First-principles data

formula & space group & theory & result \\
\hline
Sc2ReAl & Fm-3m & r²SCAN & cell volume V (Z = 4) 287.0 Å³; volume per atom 17.94 Å³ \\
AgSbSiO$_{5}$ & Pnna & r2SCAN0 & conventional cell volume (Z = 8) 849.3 Å³; volume per atom 13.27 Å³ \\